{"compound": "In4PAs2Sb", "space_group": "P-4m2", "method": "PBEsol", "cell volume [Å³]": 232.2, "number of formula units Z": 1, "volume per atom [Å³]": 29.03}
{"compound": "SnNiCu2", "space_group": "Cmcm", "method": "PET-OMat-S (machine-learned potential)", "cell volume (16 atoms) [Å³]": 221.2}
{"compound": "Heusler Co2MnSi", "method": "PBE", "cell volume (Z = 4) [Å³]": 179.4, "volume per atom [Å³]": 11.21}
{"compound": "CdGeN2", "space_group": "R3m", "method": "PBE", "cell volume (hexagonal axes, Z = 3) [Å³]": 168.7}
{"compound": "V2ZrN3", "space_group": "P4/nmm", "method": "r2SCAN", "cell volume [Å³]": 120.3, "number of atoms in the cell": 12}
{"compound": "BaLi2GeTeSe3", "space_group": "Cm", "method": "r²SCAN+rVV10", "cell volume (Z = 2) [Å³]": 430.6}
{"compound": "Ti2Cs6O7", "space_group": "P2_1/c", "method": "r2SCAN", "cell volume (Z = 2) [Å³]": 725.7, "volume per atom [Å³]": 24.19}
{"compound": "AuY2O4", "space_group": "I4/mmm", "method": "r2SCAN", "cell volume (14 atoms) [Å³]": 189.7}
{"compound": "C15 TaV2", "space_group": "Fd-3m", "method": "HSE06+D3", "cell volume [Å³]": 337.4, "number of formula units Z": 8}
{"compound": "Ra2CaAmO6", "space_group": "P21/c", "method": "r2SCAN", "cell volume (Z = 2) [Å³]": 332.2}
{"compound": "TaAgS3", "space_group": "Cc", "method": "r2SCAN", "cell volume [Å³]": 868.0, "number of formula units Z": 8, "volume per atom [Å³]": 21.70}
{"compound": "Zr3Ga2", "space_group": "P4/mbm", "method": "PET-OMAD-S (machine-learned potential)", "cell volume (10 atoms) [Å³]": 193.9}
{"compound": "SO2", "space_group": "Aea2", "method": "r²SCAN+D3(BJ)", "cell volume (Z = 4) [Å³]": 202.5}
{"compound": "Rb2SiF6", "space_group": "Fm-3m", "method": "r2SCAN", "cell volume [Å³]": 589.7, "number of formula units Z": 4}
{"compound": "Pd5RhFe4", "space_group": "C2/m", "method": "r2SCAN", "cell volume (Z = 2) [Å³]": 278.6}
{"compound": "TaLuO4", "space_group": "P2_1", "method": "HSE06", "cell volume [Å³]": 134.6, "number of formula units Z": 2}